Calculations on Co₂SeI₂ (I4̄m2) (double counting: following, kelvin: 600) with PBEsol+DMFT at 600 K yield a smaller of the magnetic-ion shares of the valence and conduction band edge states in DMFT, taken as 0 when no gap exists or a wide band sets it of 67 %.

Calculations on MnFeIr4 (P4/mmm) (double counting: fixed, kelvin: 600) with PBEsol+DMFT at 600 K with a fixed double counting yield a smaller of the magnetic-ion shares of the valence and conduction band edge states in DMFT, taken as 0 when no gap exists or a wide band sets it of 0.0 %.

With PBEsol+DMFT at 600 K with a fixed double counting, we obtain for Heusler Co₂TaGa (double counting: fixed, kelvin: 600) a smaller of the magnetic-ion shares of the valence and conduction band edge states in DMFT, taken as 0 when no gap exists or a wide band sets it of 0.0 %.

Calculations on Co₂Cu (R3̄m) (u: 6.8, double counting: fixed, kelvin: 600) with PBEsol+DMFT at 600 K with U = 6.8 eV and a fixed double counting yield a smaller of the magnetic-ion shares of the valence and conduction band edge states in DMFT, taken as 0 when no gap exists or a wide band sets it of 0.0 %.

With PBEsol+DMFT at 600 K with a fixed double counting, we obtain for ThMnNi4 (F-43m) (double counting: fixed, kelvin: 600) a smaller of the magnetic-ion shares of the valence and conduction band edge states in DMFT, taken as 0 when no gap exists or a wide band sets it of 0.0 %.

With PBEsol+DMFT at 600 K with a fixed double counting, we obtain for Sc₆Co₆Ni₁₆Al (Fm3̄m) (double counting: fixed, kelvin: 600) a smaller of the magnetic-ion shares of the valence and conduction band edge states in DMFT, taken as 0 when no gap exists or a wide band sets it of 0.0 %.

Calculations on O3-type potassium chromite (double counting: following, kelvin: 600) with PBEsol+DMFT at 600 K yield a smaller of the magnetic-ion shares of the valence and conduction band edge states in DMFT, taken as 0 when no gap exists or a wide band sets it of 80 % and a DMFT lasting moment m averaged over the Cr sites of 2.9 μ_B.

With PBEsol+DMFT at 600 K, we obtain for tetragonal spinel cadmium manganite (double counting: following, kelvin: 600) a smaller of the magnetic-ion shares of the valence and conduction band edge states in DMFT, taken as 0 when no gap exists or a wide band sets it of 61 %.

Calculations on Zr₂FeCoSb₂ (P4̄m2) (double counting: fixed, kelvin: 600) with PBEsol+DMFT at 600 K with a fixed double counting yield a smaller of the magnetic-ion shares of the valence and conduction band edge states in DMFT, taken as 0 when no gap exists or a wide band sets it of 0.0 %.

With PBEsol+DMFT at 600 K with a fixed double counting, we obtain for D03 FeCo₃ (double counting: fixed, kelvin: 600) a smaller of the magnetic-ion shares of the valence and conduction band edge states in DMFT, taken as 0 when no gap exists or a wide band sets it of 0.0 %.

With PBEsol+DMFT at 600 K, we obtain for Mn₂N (dimanganese nitride) (P4/nmm) (double counting: following, kelvin: 600) a smaller of the magnetic-ion shares of the valence and conduction band edge states in DMFT, taken as 0 when no gap exists or a wide band sets it of 0.0 %.

With PBEsol+DMFT at 600 K with a fixed double counting, we obtain for K₂NiAs₂ (Cmcm) (double counting: fixed, kelvin: 600) a smaller of the magnetic-ion shares of the valence and conduction band edge states in DMFT, taken as 0 when no gap exists or a wide band sets it of 0.0 %.

Calculations on YFe₂Co₃ (P6/mmm) (double counting: fixed, kelvin: 1200) with PBEsol+DMFT at 1200 K with a fixed double counting yield a smaller of the magnetic-ion shares of the valence and conduction band edge states in DMFT, taken as 0 when no gap exists or a wide band sets it of 0.0 %.

Calculations on Co2SiO4 (Fd-3m) (double counting: following, kelvin: 600) with PBEsol+DMFT at 600 K yield a smaller of the magnetic-ion shares of the valence and conduction band edge states in DMFT, taken as 0 when no gap exists or a wide band sets it of 92 % and a DMFT lasting moment m averaged over the Co sites of 2.9 μ_B.

With PBEsol+DMFT at 600 K, we obtain for B1 manganous oxide (double counting: following, kelvin: 600) a smaller of the magnetic-ion shares of the valence and conduction band edge states in DMFT, taken as 0 when no gap exists or a wide band sets it of 0.0 %.

Calculations on CoPt₂Se₄ (Fd3̄m) (double counting: fixed, kelvin: 600) with PBEsol+DMFT at 600 K with a fixed double counting yield a smaller of the magnetic-ion shares of the valence and conduction band edge states in DMFT, taken as 0 when no gap exists or a wide band sets it of 0.0 %.

Calculations on SrRuO₃ (monostrontium ruthenate) (Imma) (double counting: following, kelvin: 600) with PBEsol+DMFT at 600 K yield a smaller of the magnetic-ion shares of the valence and conduction band edge states in DMFT, taken as 0 when no gap exists or a wide band sets it of 0.0 %.

With PBEsol+DMFT at 600 K, we obtain for CaMnGe2O6 (C2/c) a smaller of the magnetic-ion shares of the valence and conduction band edge states in DMFT, taken as 0 when no gap exists or a wide band sets it of 1 % and a DMFT lasting moment m averaged over the Mn sites of 4.8 μ_B.

With PBEsol+DMFT at 600 K, we obtain for BaCoF4 (Cmc21) (double counting: following, kelvin: 600) a smaller of the magnetic-ion shares of the valence and conduction band edge states in DMFT, taken as 0 when no gap exists or a wide band sets it of 96 % and a DMFT lasting moment m averaged over the Co sites of 2.9 μ_B.

Calculations on CaFeB (P4/nmm) with PBEsol+DMFT at 600 K with a fixed double counting yield a smaller of the magnetic-ion shares of the valence and conduction band edge states in DMFT, taken as 0 when no gap exists or a wide band sets it of 0.0 %.

Calculations on CoPtO₃ (R3̄) (double counting: following, kelvin: 600) with PBEsol+DMFT at 600 K yield a smaller of the magnetic-ion shares of the valence and conduction band edge states in DMFT, taken as 0 when no gap exists or a wide band sets it of 12 % and a DMFT lasting moment m averaged over the Co sites of 2.9 μ_B.

Calculations on YFe₃Co₂ (Cmmm) (double counting: fixed, kelvin: 600) with PBEsol+DMFT at 600 K with a fixed double counting yield a smaller of the magnetic-ion shares of the valence and conduction band edge states in DMFT, taken as 0 when no gap exists or a wide band sets it of 0.0 %.

Calculations on Ti₃Cr₃SbAs₂ (P6̄2m) (double counting: fixed, kelvin: 600) with PBEsol+DMFT at 600 K with a fixed double counting yield a smaller of the magnetic-ion shares of the valence and conduction band edge states in DMFT, taken as 0 when no gap exists or a wide band sets it of 0.0 %.

With PBEsol+DMFT at 600 K, we obtain for CoTeI (Pmmn) a smaller of the magnetic-ion shares of the valence and conduction band edge states in DMFT, taken as 0 when no gap exists or a wide band sets it of 0.0 %.

Calculations on CrBO3 (Pnma) (double counting: following, kelvin: 600) with PBEsol+DMFT at 600 K yield a smaller of the magnetic-ion shares of the valence and conduction band edge states in DMFT, taken as 0 when no gap exists or a wide band sets it of 81 %.

With PBEsol+DMFT at 600 K, we obtain for Ca2AlCrO5 (Ima2) a smaller of the magnetic-ion shares of the valence and conduction band edge states in DMFT, taken as 0 when no gap exists or a wide band sets it of 76 % and a DMFT lasting moment m averaged over the Cr sites of 2.9 μ_B.

Calculations on MnB₂O₄ (I4̄) (double counting: following, kelvin: 600) with PBEsol+DMFT at 600 K yield a smaller of the magnetic-ion shares of the valence and conduction band edge states in DMFT, taken as 0 when no gap exists or a wide band sets it of 60 % and a DMFT lasting moment m averaged over the Mn sites of 4.9 μ_B.

With PBEsol+DMFT at 600 K with a fixed double counting, we obtain for HfTiCr₂Ge₂ (P6̄2m) (double counting: fixed, kelvin: 600) a smaller of the magnetic-ion shares of the valence and conduction band edge states in DMFT, taken as 0 when no gap exists or a wide band sets it of 0.0 %.

Calculations on YMnSi (P4/nmm) with PBEsol+DMFT at 600 K with a fixed double counting yield a smaller of the magnetic-ion shares of the valence and conduction band edge states in DMFT, taken as 0 when no gap exists or a wide band sets it of 0.0 % and a DMFT lasting moment m averaged over the Mn sites of 3.1 μ_B.

With PBEsol+DMFT at 600 K with a fixed double counting, we obtain for Co3Ni2Pt (P-62m) (double counting: fixed, kelvin: 600) a smaller of the magnetic-ion shares of the valence and conduction band edge states in DMFT, taken as 0 when no gap exists or a wide band sets it of 0.0 %.

Calculations on MnTcI₆ (P312) (double counting: following, kelvin: 600) with PBEsol+DMFT at 600 K with no U on the anions yield a smaller of the magnetic-ion shares of the valence and conduction band edge states in DMFT, taken as 0 when no gap exists or a wide band sets it of 16 %.

With PBEsol+DMFT at 600 K with U = 12 eV, we obtain for 2H-barium cobaltate (u: 12.0, double counting: following, kelvin: 600) a smaller of the magnetic-ion shares of the valence and conduction band edge states in DMFT, taken as 0 when no gap exists or a wide band sets it of 0.0 %.